{"compound": "Na3GaTeO6", "space_group": "C2", "method": "r2SCAN", "heat of formation [eV per atom]": -1.72}
{"compound": "TiVMnFe", "space_group": "P4mm", "method": "AM05", "remark": "doubtful: it includes the strain energy of another functional's geometry", "heat of formation [eV per atom]": -0.35}